{"compound": "SrAuAs", "space_group": "#194", "method": "DFT (r2SCAN)", "cell volume [Å³]": 148.9, "number of formula units Z": 2, "volume per atom [Å³]": 24.82}
{"compound": "Lu3Pt4Si4", "space_group": "#71", "method": "DFT (r2SCAN)", "cell volume (Z = 2) [Å³]": 373.3}
{"compound": "Pb2SnTiO6", "space_group": "#123", "method": "SevenNet-0 (machine-learned potential)", "cell volume [Å³]": 133.1, "number of atoms in the cell": 10}
{"compound": "PdAgZn2", "space_group": "Fm-3m", "method": "DFT-PBEsol", "cell volume (Z = 4) [Å³]": 230.1, "volume per atom [Å³]": 14.38}
{"compound": "CuSn4", "space_group": "#123", "method": "DFT (r2SCAN)", "cell volume (5 atoms) [Å³]": 124.4, "volume per atom [Å³]": 24.88}
{"compound": "La2AgCu", "space_group": "#225", "method": "DFT-PBEsol", "cell volume (16 atoms) [Å³]": 398.3, "volume per atom [Å³]": 24.89}
{"compound": "TiMoN2", "space_group": "#187", "method": "DFT (r2SCAN)", "cell volume (Z = 1) [Å³]": 38.83}
{"compound": "NiPSe", "space_group": "#31", "method": "DFT-PBEsol", "cell volume [Å³]": 92.32, "number of formula units Z": 2}
{"compound": "AgScTh2Se6", "space_group": "#14", "method": "r2SCAN+D4", "cell volume [Å³]": 495.2, "number of formula units Z": 2}
{"compound": "rutile SnO2", "space_group": "P42/mnm", "method": "HSE06+D3", "cell volume [Å³]": 70.86, "number of atoms in the cell": 6}
{"compound": "BaO", "space_group": "P4/nmm", "method": "DFT (LDA)", "cell volume (Z = 2) [Å³]": 76.33}
{"compound": "Y2MnS4", "space_group": "#36", "method": "r2SCAN+rVV10", "cell volume (Z = 4) [Å³]": 596.7}
{"compound": "Mn4Bi3As", "space_group": "#187", "method": "MACE-MPA-0 (machine-learned potential)", "cell volume [Å³]": 171.9, "number of formula units Z": 1, "volume per atom [Å³]": 21.49}
{"compound": "HfNb2C3", "space_group": "#164", "method": "DFT-PBEsol", "cell volume [Å³]": 68.28, "number of atoms in the cell": 6}
{"compound": "WSSe", "space_group": "#8", "method": "SevenNet-0+D3(BJ) (machine-learned potential)", "cell volume [Å³]": 225.7, "number of formula units Z": 4}
{"compound": "PtAg3", "space_group": "#10", "method": "EAM (force field)", "cell volume (Z = 1) [Å³]": 65.74, "volume per atom [Å³]": 16.44}